First-principles data

DFT-LDA gives MnS (space group Fm-3m, No. 225) a unit cell volume (Z = 4) of 108.6 Å³. BLYP+U predicts that CaInSY2 (space group P4/mmm, No. 123) has a volume of the conventional unit cell (5 atoms) of 147.1 Å³ and a volume per atom of 29.41 Å³.